DFT results

hybrid DFT (HSE06) predicts that a beryllium dopant on a boron site (Be<sub>B</sub>) in rhombohedral ScIn(BO<sub>3</sub>)<sub>2</sub> (space group R-3) (remark: further charges may be stable) has a (1+/0) defect level above the top of the valence band of 0.23 eV, a (1+/0) defect level below the bottom of the conduction band of 5.75 eV, a (0/1-) defect level above the top of the valence band of 0.95 eV and a (0/1-) defect level below the bottom of the conduction band of 5.02 eV.

hybrid DFT (HSE06) gives a vanadium-on-indium antisite in wolframite-type indium orthovanadate (remark: further charges may be stable) a (2+/1+) defect level above the top of the valence band of 1.76 eV, a (2+/1+) defect level below the bottom of the conduction band of 1.28 eV, a (1+/0) defect level above the top of the valence band of 2.37 eV and a (1+/0) defect level below the bottom of the conduction band of 0.67 eV.

r2SCAN with HSE06 band edges gives a vanadium dopant on a titanium site in orthorhombic TiGeO<sub>4</sub> (space group Cmmm) a (1+/0) defect level above the top of the valence band of 1.70 eV, a (1+/0) defect level below the bottom of the conduction band of 1.19 eV, a (0/1-) defect level above the top of the valence band of 2.39 eV and a (0/1-) defect level below the bottom of the conduction band of 0.50 eV.

DFT (r2SCAN) predicts that Ga on Hf's site next to Sr on Hf's site in HfZrO4 (space group Pc) (an ordered alloy) (remark: the host may rearrange around Ga_Hf–Sr_Hf(0); the host may rearrange around Ga_Hf–Sr_Hf(-1)) has a (0/1-) defect level above the top of the valence band of 0.12 eV.